First-principles data

NbAl in I41/amd by SevenNet-l3i5 (machine-learned potential) → conventional cell volume 136.3 Å³, number of atoms in the cell 8
trigonal AgScS2 in P3m1 by PBEsol → unit cell volume (4 atoms) 80.31 Å³
cubic LiHfRhGe in F-43m by PET-OMAD-S (machine-learned potential) → unit cell volume (Z = 4) 234.7 Å³
cubic thallium in Im-3m by LDA → unit cell volume (2 atoms) 54.32 Å³